Simulation summary

DFT-r2SCAN run on Y4Ru2In5 in P2/m finished: E_hull = 65 meV atom⁻¹, cohesive energy = 4.22 eV per atom, N(EF) = 0.66 per eV per atom, band value of the electronic specific heat coefficient = 17.1 mJ/(mol K²), calculated density = 7.08 g/cm³
DFT-r2SCAN run on La2RhZn16 in R3m finished: E_hull = 9 meV atom⁻¹, cohesive energy = 2.27 eV per atom, N(EF) = 0.42 per eV per atom, band value of the electronic specific heat coefficient = 18.8 mJ/(mol K²), calculated density = 7.69 g/cm³